Calculated properties

tetragonal LuMo<sub>5</sub> (space group No. 123), uniaxial strain ε = -1% along [100] by r2SCAN -> softest optical mode frequency at q = 0 (negative if unstable) 67.75 cm⁻¹
AlInN2 (space group P-4m2), +2% uniaxial strain along [100] by PBEsol -> softest optical mode frequency at q = 0 (negative if unstable) 203.0 cm⁻¹
trigonal Sc<sub>3</sub>C<sub>2</sub> (space group No. 164), at a pressure of 15 GPa by PBEsol -> softest optical mode frequency at q = 0 (negative if unstable) 191.6 cm⁻¹
orthorhombic Li2CsF3 (space group No. 71), on the lattice of RbLi2F3 by PBEsol -> softest optical mode frequency at q = 0 (negative if unstable) 120.9 cm⁻¹, ε<sub>∞</sub> (isotropic average) 2.526, directionally averaged long-wavelength refractive index 1.589
tetragonal Ca<sub>2</sub>AgGa (space group No. 123) by PBEsol -> softest optical mode frequency at q = 0 (negative if unstable) 28.52 cm⁻¹
tetragonal Sc<sub>4</sub>Co (space group No. 87) by HSE06 -> softest optical mode frequency at q = 0 (negative if unstable) 98.87 cm⁻¹
hexagonal LaTlSe<sub>2</sub> (space group No. 194) by PET-OMAD-S (machine-learned potential) -> softest optical mode frequency at q = 0 (negative if unstable) 32.73 cm⁻¹
orthorhombic TiZrGe (space group No. 46) by MACE-MPA-0 (machine-learned potential) -> softest optical mode frequency at q = 0 (negative if unstable) 81.45 cm⁻¹
rhombohedral K<sub>2</sub>TlAsCl<sub>6</sub> (space group No. 146), +1.6% equibiaxial strain in (11-20) by PBEsol -> softest optical mode frequency at q = 0 (negative if unstable) 44.00 cm⁻¹
Zr2SSeTe2 (space group P3m1), at 1 GPa by r²SCAN+D3(BJ) -> softest optical mode frequency at q = 0 (negative if unstable) 28.13 cm⁻¹
orthorhombic Cr<sub>4</sub>N (space group No. 65) by HSE06 -> softest optical mode frequency at q = 0 (negative if unstable) -192.1 cm⁻¹
Zn3Te2Cl2 (space group I213) by PBEsol -> softest optical mode frequency at q = 0 (negative if unstable) 28.78 cm⁻¹, ε<sub>∞</sub> (isotropic average) 6.514, directionally averaged long-wavelength refractive index 2.552, extraordinary minus ordinary refractive index 0.000
tetragonal Mg<sub>6</sub>LaSc (space group No. 123) by PET-OMAD-S (machine-learned potential) -> softest optical mode frequency at q = 0 (negative if unstable) 44.49 cm⁻¹
rhombohedral LaTiN<sub>2</sub> (space group No. 166) by r2SCAN -> softest optical mode frequency at q = 0 (negative if unstable) 108.6 cm⁻¹, basal-plane resistivity due to electron-phonon scattering at room temperature 30.92 μΩ-cm, c-axis resistivity due to electron-phonon scattering at room temperature 33.74 μΩ-cm, e-ph coupling constant 0.747, conduction-electron mean free path at room temperature 4.127 nm
Mn3Co4Ge (space group I4/mmm), +1.6% biaxial strain in the (100) plane, other dimensions held by PET-OMat-S (machine-learned potential) -> softest optical mode frequency at q = 0 (negative if unstable) 149.8 cm⁻¹
FeNi4 (space group Immm), +3% biaxial strain in the (100) plane, other dimensions held by EAM (force field) -> softest optical mode frequency at q = 0 (negative if unstable) 82.73 cm⁻¹